compound & space group & system & method & remark & result \\
\hline
La2MnN3 & Immm & at 300 K & r²SCAN & - & lattice thermal conductivity (κ$_{l}$) along [100] 9.2 W m⁻¹ K⁻¹; lattice thermal conductivity κ$_{l}$ in the b direction 12 W m⁻¹ K⁻¹; κ$_{L}$,c 8.7 W m⁻¹ K⁻¹ \\
Ba$_{3}$Ga$_{2}$Bi$_{4}$ & No. 15 & - & r²SCAN+rVV10 shifted to the HSE06 gap & - & n(0) 3.89; high-frequency dielectric constant 15.1; real part of the complex refractive index at 589 nm 4.02; zero-frequency electronic birefringence Δn(0) 0.231; birefringence at 589 nm 0.868; lowest photon energy with direct absorption coefficient α$_{dir}$ ≥ 1 μm⁻¹ 0.68 eV \\
Mn$_{4}$O$_{7}$F & No. 1 & - & r²SCAN+U & - & formation energy per atom -1.92 eV per atom \\
LiHg$_{2}$InS$_{4}$ & No. 82 & (101)-oriented surface & r²SCAN+rVV10 & may be polar & surface formation energy 0.57 J m-2 \\
CuMo7N8 & P3m1 & close pair & r²SCAN & - & D(E) averaged from about 0.4 eV below to about 0.4 eV above E$_{F}$ 0.357 states/eV per atom; energy change ΔE on forming the pair from isolated defects -0.391 eV \\
Zn$_{3}$GaB$_{6}$PO$_{12}$ & No. 160 & - & r²SCAN & - & rigidity modulus 98.5 GPa; elastic modulus (E) 253 GPa; Poisson ratio (ν) 0.29; mass per unit volume 4.15 g cm⁻³; bulk modulus 198 GPa; universal anisotropy factor A$_{U}$ 0.04 \\
Si & - & F interstitial defect ($\mathrm{F_{i}}$) & r²SCAN & - & (+1/−1) transition level above the valence band 0.55 eV \\
Ca3MgAu2 & Immm & - & r²SCAN & - & 400–700 nm absorption cross section per volume of a sphere in water in the small-particle limit 41 μm²/μm³; 700–1350 nm absorption cross section per volume of a sphere in water in the small-particle limit 5.7 μm²/μm³ \\
TaW$_{4}$Mo & No. 164 & - & r²SCAN & - & bulk elastic modulus 294 GPa \\
zincblende MgTe & - & Te 3d5/2 core-level photoemission & HSE06 & - & E$_{B}$ measured from E$_{VBM}$ 568.35 eV \\
Ca$_{5}$Cu$_{2}$Au & No. 140 & - & r²SCAN & metallic, and in good metals electrons carry most of the heat & bulk/shear modulus ratio 2.39; v$_{l}$ 3.77 km s⁻¹; transverse sound velocity 1.95 km s⁻¹; average sound velocity 2.19 km s⁻¹; Θ$_{D}$ 217 K; theoretical minimum κ$_{L}$ 0.48 W m⁻¹ K⁻¹ \\
CaMnZr$_{2}$N$_{4}$ & No. 63 & - & r²SCAN & - & average volume per atom 12.8 Å³ per atom \\
normal spinel Mg$_{2}$TiO$_{4}$ & No. 227 & Li substitutional on Mg ($\mathrm{Li_{Mg}}$) & DD-RSH-CAM & further charges may be stable & (0/−1) acceptor level above the valence band 2.27 eV; (0/−1) acceptor level below the conduction band 6.03 eV \\
PbLa$_{2}$Br$_{2}$ & No. 164 & - & r²SCAN+rVV10 & - & effective mass of conduction electrons within the a–b plane 0.32 m₀; effective electron mass in the c direction 0.64 m₀ \\
MgAg$_{2}$In & No. 123 & - & r²SCAN & - & reflectance at a wavelength of 450 nm 78 %; reflectance at a wavelength of 550 nm 71 %; reflectance at a wavelength of 633 nm 71 %; reflectance at a wavelength of 650 nm 70 % \\
Zr$_{3}$O & No. 155 & - & r²SCAN & - & unscreened plasma frequency 1.7 eV; rms Fermi velocity 0.24 ×10⁶ m/s; ħω_ln 18 meV; Allen–Dynes root-mean-square phonon frequency ω$_{2}$ 22 meV; Eliashberg function moment 2∫ω α²F(ω) dω 120 meV²; median phonon energy weighted by α²F(ω)/ω 18 meV \\
K4Tb3ErSe8 & R-3m & - & r²SCAN+rVV10 & - & electron density-of-states effective mass 1.1 m₀; effective density of states at the conduction band edge at 300 K 2.8e+19 per cm³; ΔE to next CB 0.01 eV; effective mass (holes) 0.69 m₀; m$_{dh}$* 1.3 m₀; effective density of states for holes at T = 300 K 3.9e+19 per cm³ \\
PbAlCl$_{5}$ & No. 15 & - & r²SCAN+rVV10 & - & electron density-of-states effective mass 2.7 m₀; effective density of states at the conduction band edge at 300 K 1.1e+20 per cm³; ΔE to next CB 0.17 eV; effective mass (holes) 0.68 m₀; m$_{dh}$* 2.4 m₀; effective density of states for holes at T = 300 K 9.5e+19 per cm³ \\
spinel Y$_{2}$MgS$_{4}$ & - & antisite Mg on the Y sublattice ($\mathrm{Mg_{Y}}$) & r²SCAN with HSE06 band edges & - & spectral width of the emission at T = 300 K (e⁻ capture, initial q = 0) 0.49 eV \\
La$_{7}$In & No. 225 & - & HISS & without LO-TO splitting & highest-frequency Γ mode without LO–TO splitting 92 cm-1 \\
orthorhombic Sr$_{2}$Si & No. 62 & p-type carriers & r²SCAN+SOC & The undoped crystal's own electrons and holes change the coefficient by 10 μV/K or more up to 10¹⁸ per cm³ at 600 K and up to 10¹⁹ at 900 K, and the second set's often at heavier doping and lower temperature too. Those values, of which some even have their sign reversed, hang on the gap, and on giving electrons and holes the same relaxation time. r2SCAN usually makes a gap too narrow & thermopower S with 1e+18 carriers/cm³ at 600 K 578 μV/K; thermopower S with 1e+19 carriers/cm³ at 600 K 452 μV/K; thermopower S with 1e+20 carriers/cm³ at 600 K 261 μV/K; thermopower S with 1e+21 carriers/cm³ at 600 K 103 μV/K \\
La$_{6}$Mg$_{23}$C & No. 225 & - & r²SCAN & - & bulk elastic modulus 41 GPa \\
Y$_{2}$ScAg & No. 99 & - & HSE06 & - & formation energy per atom -0.10 eV per atom \\
BaSr4H10 & R-3m & - & r²SCAN & - & average volume per atom 17.6 Å³ per atom \\
Ir$_{5}$Co & No. 38 & collinear uudd ordering & BLYP & doubtful & energy relative to the state initialized with parallel spins 8.371 meV per Co atom \\
SiTe & No. 160 & - & r²SCAN+rVV10 & - & mass per unit volume 5.19 g cm⁻³; E$_{coh}$ per atom 3.42 eV per atom; DOS at the Fermi level 0.025 per eV per atom \\
Nb$_{2}$PtAu & No. 65 & - & MACE-MPA-0 (machine-learned potential) & - & min. optical phonon freq. at Γ (imag. as negative) 79.82 cm-1 \\
LaY$_{2}$In$_{3}$Te$_{6}$ & No. 12 & p-type carriers & HSE06+SOC & - & thermopower S with 1e+18 carriers/cm³ at 900 K 80 μV/K; thermopower S with 1e+19 carriers/cm³ at 900 K 134 μV/K; thermopower S with 1e+20 carriers/cm³ at 900 K 79 μV/K \\
M'-LuTaO$_{4}$ & - & p-type carriers & r²SCAN+SOC & - & thermopower S with 1e+18 carriers/cm³ at 300 K 644 μV/K; thermopower S with 1e+19 carriers/cm³ at 300 K 447 μV/K; thermopower S with 1e+20 carriers/cm³ at 300 K 261 μV/K; thermopower S with 1e+21 carriers/cm³ at 300 K 127 μV/K \\
CoRuF6 & R-3 & - & r²SCAN+U & without LO-TO splitting & highest-frequency Γ mode without LO–TO splitting 614 cm-1 \\
Sc3Pd4In & R-3m & - & r²SCAN & - & spectral extent of optical hyperbolicity 0.00 eV; mean imaginary dielectric constant ε₂ due to interband transitions at wavelengths of 800 to 2500 nm 36 \\
Ca$_{2}$(Se$_{2}$O$_{5}$)(SeO$_{3}$) & No. 2 & Li interstitial defect ($\mathrm{Li_{i}}$) & r²SCAN with HSE06 band edges & further charges may be stable & zero-phonon line (ZPL) for hole capture at q = 0 2.80 eV; Franck-Condon shift d$_{FC}$ for capture of a hole by a center of charge 0 1.77 eV; avg. phonon energy (h⁺ capture at q = 0) 40 meV; lower bound to the Huang-Rhys S factor for hole capture at a centre in charge state 0 44.4; ΔE$_{b}$ (classical, nonradiative hole capture, q = 0) 0.15 eV; emission maximum assuming radiative hole capture by a center of charge 0 1.03 eV \\